Simulation summary

HfSiC2 (space group P63mc); PET-MAD-S 1.6 (machine-learned potential); lowest optical phonon at the zone centre (negative if imaginary) 63.39 cm⁻¹; mean lattice thermal conductivity at 300 K 41.76 W/(m K); lattice thermal conductivity across the c axis at 300 K 48.31 W/(m K); lattice thermal conductivity along the c axis at 300 K 28.64 W/(m K); mean lattice thermal conductivity at 300 K with a single isotope of each element 43.13 W/(m K)
PuBr2Cl4 (space group C2/m, #12); r2SCAN+rVV10; electron mass (along b) 5.4 m_e; electron mass (at 15° from the normal to the ab plane) 11 m_e; electron mass (at 15° from a) 37 m_e
ZnAu2 (space group Immm, #71); r²SCAN; nearest neighbours (Au–Zn) 2.70 Å
Ti3ZrN (space group Pm-3m, #221); r²SCAN; volume 15.2 Å³ per atom
Ge4SeS3 (space group Pm); r2SCAN+rVV10; mean Bader charge (Ge) 0.76 e; mean Bader charge (Se) -0.61 e; mean Bader charge (S) -0.81 e
BeS (space group P63mc), at 300 K; r²SCAN; median free path (heat carriers) 160 nm; median speed (heat carriers) 4.7 km/s; median lifetime (heat carriers) 31 ps
InPbAgF6 (space group P42nm, #102); r²SCAN; energy of formation -2.34 eV per atom
La7C2Bi3 (space group Cmmm, #65); r2SCAN+rVV10; band centre from the Fermi level (filled shells, Bi 6s) -10.95 eV; electrons per atom (filled shells, Bi 6p) 3.6; band centre from the Fermi level (filled shells, Bi 6p) -2.58 eV
In3Ag2 (space group P-3m1, #164); vdW-DF2; energy of formation 0.02 eV per atom
Mo3Nb5 (space group P4/mmm, #123), at 3 GPa; r²SCAN (remark: without LO-TO splitting); top optical phonon 257 cm⁻¹
Ga2La13 (space group P-1, #2); r²SCAN; density 6.19 g/cm³
Nb12Sn3Ge (space group Pmmm); r²SCAN; states at the Fermi level 1.37 per eV per atom
GaCuBr4 (space group I-4, #82), neutral vacancy on the Br sublattice (VBr), 30-atom cell, from the pure elements; r²SCAN; defect formation energy 2.82 eV
Al2Cu2Se3S (space group C2, #5), (110)-oriented surface, Se-terminated, with Al and Se beneath, from the bulk band edges; HSE; surface ionization energy 6.22 eV
Ir6Hf3Si5 (space group Pmmn, #59); r²SCAN; energy of formation -0.99 eV per atom
SnNiCoSc (space group F-43m, #216); GGA-PBEsol (remark: the magnetic order is undecided); net moment 0.00 μB per atom
SrBa2Cl6 (space group P-62m, #189); HSE; calculated smallest direct gap 5.743 eV
C6H9N2O5P (space group Cc, #9); r2SCAN+rVV10; mean electron mass 11.00 electron masses
GaV2C MAX phase; r²SCAN; density of states within about 0.4 eV of the Fermi level 0.566 states/eV per atom
Co4Au5 (space group I4/mmm), spins ferromagnetic; GGA-PBEsol; density of states within about 0.4 eV of the Fermi level 1.107 states/eV per atom; spin polarisation near the Fermi level -73.95 %; largest spin moment on one atom 1.813 μB
Pt3Se4 (space group R-3m, #166); r2SCAN+D4; volume 20.1 Å³ per atom
RbLaGeC4N8 (space group I-4, #82); r²SCAN; electrons per atom (filled shells, Rb 4p) 6.0; band centre from the valence band top (filled shells, Rb 4p) -9.88 eV; electrons per atom (filled shells, La 5d) 1.2; band centre from the valence band top (filled shells, La 5d) -3.60 eV; electrons per atom (filled shells, La 4f) 0.2; band centre from the valence band top (filled shells, La 4f) -2.35 eV
SbAsP2 (space group Cm, #8); r2SCAN+rVV10; exfoliation energy 28.2 meV/Å²; exfoliation energy 117 meV/atom; layer step in vacuum level 0.41 eV
Al2CuLiSe4 (space group I-4, #82), Li-site Pb (PbLi), 1 in 8; HSE; calculated widest gap near the Fermi level 2.651 eV; calculated gap between filled and empty levels 0.000 eV